DFT results

Calculations on Ba2Cu2ThTe5 (C2/m) with HSE yield a computed least direct gap of 0.89 eV.
With HSE, we obtain for C13H22N2O2 (P-1) a computed least direct gap of 6.13 eV and a computed band gap with spin-orbit coupling of 6.07 eV.
With HSE, we obtain for PuGeF6 (Fm-3m) a computed least direct gap of 2.79 eV.
Calculations on KCuTiS3 (P2_1/m) with HSE yield a computed least direct gap of 1.02 eV and a computed band gap with spin-orbit coupling of 0.93 eV.
With HSE, we obtain for C24H22Cl6N6O4Zn (C2) a computed least direct gap of 5.22 eV and a computed band gap with spin-orbit coupling of 5.21 eV.
With HSE, we obtain for AcFeO3 (Pm-3m) a computed least direct gap of 3.84 eV.
With r²SCAN+U, we obtain for NaZnCrO4 (I-4) a computed least direct gap of 0.83 eV.
With HSE, we obtain for TlPr3O6 (Ia-3) (remark: 4f levels left out) a computed least direct gap of 2.36 eV and a computed band gap with spin-orbit coupling of 2.32 eV.
With HSE, we obtain for Ga3BN4 (Cm) a computed least direct gap of 3.64 eV and a computed band gap with spin-orbit coupling of 3.64 eV.
With HSE, we obtain for ZnInAlTe4 (I-4) a computed least direct gap of 1.95 eV, a computed band gap with spin-orbit coupling of 1.58 eV and a computed least direct gap with spin-orbit coupling of 1.65 eV.
Calculations on CuAlAs2 (P-421m) with r²SCANh yield a computed least direct gap of 1.53 eV, a computed band gap with spin-orbit coupling of 1.00 eV, a density of 4.94 g/cm³ and an energy above competing phases of 120 meV/atom.
With HSE, we obtain for K3AgMn2Cl8 (P-3m1) a computed least direct gap of 4.20 eV.